DFT results

Within HSE06 with spin–orbit coupling, electrons in Al5P3S3 (Pmm2) is found to have a (S²σ/τ)_max at T = 300 K of 7.2 ×10¹⁰ W/(m K² s), a (S²σ/τ)_max at T = 600 K of 22 ×10¹⁰ W/(m K² s) and a (S²σ/τ)_max at T = 900 K of 38 ×10¹⁰ W/(m K² s).